DFT results

Compound, Space group, Theory, Result
InCu2SnBi, C2/m, MACE-MPA-0 (machine-learned potential), volume of the conventional unit cell 454.9 Å³; number of formula units Z 4; volume per atom 22.74 Å³
CaMg(TeO3)2, P3m1, GGA-PBE, volume of the conventional unit cell 175.4 Å³; number of atoms in the cell 10
Ti2FeSeS2, C2, GGA-PBEsol, unit-cell volume (Z = 2) 177.5 Å³
LaWO4, Cmmm, TM, volume of the unit cell (12 atoms) 174.1 Å³